DFT results

## tetragonal La3Zn2Al (P4/mmm, no. 123)
r2SCAN+SOC results
ΔH_f: -0.35 eV per atom

## tetragonal RhIrPt2 (P4mm, no. 99)
r²SCAN results
ΔH_f: -0.01 eV per atom

## orthorhombic Ba5Au2Ga2 (Cmce, no. 64)
r²SCAN results
ΔH_f: -0.56 eV per atom

## monoclinic La3Au2As4 (C2/m, no. 12)
r2SCAN+rVV10 results
ΔH_f: -1.16 eV per atom

## monoclinic RaMoO4 (P2_1/c, no. 14)
r2SCAN+U results
ΔH_f: -2.55 eV per atom

## monoclinic BaTiS4 (C2/c, no. 15)
LDA results
remark: doubtful: it includes the strain energy of another functional's geometry
ΔH_f: -1.42 eV per atom

## tetragonal YRuSi (P4/nmm, no. 129)
r²SCAN results
ΔH_f: -0.90 eV per atom

## orthorhombic TiVRh (Cmmm, no. 65)
r²SCAN results
ΔH_f: -0.56 eV per atom

## orthorhombic BaPtBiSb (Cmcm, no. 63)
r2SCAN+rVV10 results
ΔH_f: -0.87 eV per atom

## Cr5Pt3 (Cmmm)
r²SCAN results
ΔH_f: -0.34 eV per atom

## LiTl2AlCl6 (Fm-3m)
SevenNet-0 (machine-learned potential) results
ΔH_f: -1.46 eV per atom

## monoclinic La6As5Se (C2/m, no. 12)
r2SCAN+rVV10 results
ΔH_f: -1.95 eV per atom

## GaB3N2As2 (Imm2)
PET-OMat-S (machine-learned potential) results
remark: doubtful: it includes the strain energy of another functional's geometry
ΔH_f: 0.18 eV per atom

## monoclinic SbB2O3F3 (C2, no. 5)
r2SCAN+rVV10 results
ΔH_f: -2.52 eV per atom

## orthorhombic LaCuOS (Cmme, no. 67)
TPSS results
remark: doubtful: it includes the strain energy of another functional's geometry
ΔH_f: -2.04 eV per atom

## AuAgBr5 (C2/m)
SG4 results
remark: doubtful: it includes the strain energy of another functional's geometry
ΔH_f: -0.23 eV per atom